Computed values

| Crystal | Space group | Case | Theory | Result |
|---|---|---|---|---|
| monoclinic ordered CaPdAlSi0.5Ge0.5 | Pm, monoclinic | superlattice, 1/1 stacking | vdW-DF3-opt1 | density of states within about 0.4 eV of the Fermi level 0.452 states/eV per atom |
| monoclinic ordered Rb0.5K0.5TlO | Cm, monoclinic | - | r²SCAN | energy of formation -1.09 eV/atom |
| rhombohedral ordered MgIn1.5Ga0.5O4 | R-3m, rhombohedral | neutral vacancy on the Ga sublattice, calculated in a cell of 56 atoms | r²SCAN | mean outward shift of the defect site's first shell of neighbours 0.346 Å; largest shift of a host atom 0.346 Å |
| trigonal Ga4Al2P5As | P3m1, trigonal | - | GGA-PBEsol | calculated widest gap near the Fermi level 1.168 eV; calculated gap between filled and empty levels 1.168 eV |
| RbCeTe2 | R-3m | - | r2SCAN+rVV10 | electrons per atom (filled shells, Rb 4p) 6.0; band centre from the valence band top (filled shells, Rb 4p) -11.55 eV; electrons per atom (filled shells, Ce 5d) 1.8; electrons per atom (filled shells, Ce 4f) 1.2; band centre from the valence band top (filled shells, Ce 4f) -0.16 eV; electrons per atom (filled shells, Te 5s) 1.7 |
| rhombohedral BaSeF6 | R-3m, rhombohedral | (11-20) surface plane, outermost layer 2 F, subsurface BaSeF2 | r²SCAN | outer atoms move out from slab middle (F) 0.06 Å |
| monoclinic FrMn4O8 | C2/m, monoclinic | - | HSE06 | calculated band gap 1.38 eV |
| AgCu2O4 | C2/c | N substituting for O, 1 in 16 | r²SCAN | lattice constant a 7.684 Å; lattice constant b 10.04 Å; lattice constant c 5.455 Å; mean distance from the doped site to its 3 nearest neighbours 1.920 Å; change in volume per atom -0.832 % |